{"compound": "Pd2Au3In3", "space_group": "P-62m", "system": "temperature: 300", "method": "self-consistent phonons (a learned potential corrected by r²SCAN+rVV10, on DFT's structure as the potential relaxed it when warm)", "minimum static SCPH frequency in the supercell at 300 K with a machine-learned potential corrected to r2SCAN [cm⁻¹]": 16, "static frequency of the softest cell-doubling mode at 300 K (SCPH, r2SCAN-corrected potential) [cm⁻¹]": 16, "static ω(Γ) of the lowest optical branch at T = 300 K (SCPH, ML potential corrected to r2SCAN) [cm⁻¹]": 31, "anharmonicity score σ^A with quantum zero-point fluctuations at 300 K from SCPH using an r2SCAN-corrected machine-learned potential": 0.32, "SCPH volume V at T = 300 K with an interatomic potential corrected to the r2SCAN level [Å^3/atom]": 18.39, "vibrational free energy F_vib at T = 300 K (SCPH, r²SCAN-corrected ML potential) [meV per atom]": -64.1}